Simulation summary

r2SCAN+rVV10 run on Cs2SrMgAs2 (P-4m2) finished: dNN(Mg–As) = 2.96 Å, dNN(Sr–As) = 2.96 Å, dNN(Cs–As) = 3.73 Å
HSE06+BSE run on Cu2ZnCl4 (I-42m) finished: Eb (lowest direct exciton) = 0.487 eV, spectral position of the lowest-energy bright exciton = 2.649 eV, refractive index at 589 nm including excitonic effects = 1.953
HISS+SOC run on MgInAlTe4 (I-4) finished: volume = 34.3 Å³ per atom
r2SCAN meta-GGA run on Mn3RhPt4 (Cmmm) finished: EFG asymmetry (Rh) = 0.69
r2SCAN meta-GGA run on Sr2PdCu3Ge4 (P-4m2) finished: germanium 4p occupation number per atom = 3.3, Ge 4p-band center vs. EF (occupied states) = -2.84 eV
r2SCAN meta-GGA run on Sr2Pd6InSb (C2/m) finished: orbital-resolved DOS at EF for Sr 4d (eV⁻¹ per Sr atom) = 0.20, orbital-resolved DOS at EF for Pd 4d (eV⁻¹ per Pd atom) = 0.32, orbital-resolved DOS at EF for In 5s (eV⁻¹ per In atom) = 0.021, orbital-resolved DOS at EF for In 5p (eV⁻¹ per In atom) = 0.57, orbital-resolved DOS at EF for Sb 5s (eV⁻¹ per Sb atom) = 0.041, orbital-resolved DOS at EF for Sb 5p (eV⁻¹ per Sb atom) = 0.88
PET-MAD-S 1.6 (machine-learned potential) run on BeCdGeTe4 (I-4) finished: formation enthalpy = -0.31 eV atom⁻¹
r2SCAN meta-GGA run on La3Rh (Cmcm) finished: volume = 31.7 Å³ per atom
r2SCAN meta-GGA run on Y3RuN (Cmcm) finished: orbital-resolved DOS at EF for Y 4d (eV⁻¹ per Y atom) = 0.41, orbital-resolved DOS at EF for Ru 4d (eV⁻¹ per Ru atom) = 0.26, orbital-resolved DOS at EF for N 2p (eV⁻¹ per N atom) = 0.088
r2SCAN+rVV10 run on BaCu2SnS4 (Ama2) finished: formation enthalpy = -0.97 eV atom⁻¹
r2SCAN meta-GGA run on WCo5Pt6 (Cmmm) finished: on-site magnetic moment m_W = 0.07 Bohr magnetons
r2SCAN+rVV10 run on CuAl(001) [C2/m] on top of Pt2Si3(10-10) [P63/mmc] finished: separation work = 2.45 J m-2, smallest cross-interface atomic separation = 2.23 Å, contact potential = -0.52 eV
DFT (PBEsol) run on Ag2PbS2Te (Imm2) finished: calculated bandgap energy = 0.00 eV
r2SCAN+rVV10 with HSE06 band edges run on AcCl3 (P63/m), Zr(Ac), under the most favorable growth conditions for the defect finished: formation energy (charge +2, Fermi level at VBM) = -1.63 eV, formation energy (charge +1, Fermi level at VBM) = -2.09 eV, formation energy (charge 0, Fermi level at VBM) = 1.38 eV, formation energy (charge -1, Fermi level at VBM) = 6.39 eV, formation energy (charge -2, Fermi level at VBM) = 12.39 eV, formation energy (charge -3, Fermi level at VBM) = 19.24 eV
HSE06 hybrid DFT run on La–Al–O glass (20 at.% La, 20 at.% Al and 60 at.% O), F(i), site-averaged (remark: this method failed its lab check; a learned potential made the glass; the carrier often lies away from the defect) finished: acceptor level (0/1-) above Ev = 1.15 eV, acceptor level (0/1-) below Ec = 4.12 eV
r2SCAN meta-GGA run on laurionite (Pb(OH)Cl) finished: per-axis rms displacement of Pb atoms from equilibrium at 0 K = 0.043 Å, per-axis rms displacement of O atoms from equilibrium at 0 K = 0.066 Å, per-axis rms displacement of H atoms from equilibrium at 0 K = 0.155 Å, per-axis rms displacement of Cl atoms from equilibrium at 0 K = 0.068 Å